Computed values

* monoclinic IrCoCa<sub>2</sub>O<sub>6</sub> (P2<sub>1</sub>/c, no. 14): r²SCAN+U C46 2.0 GPa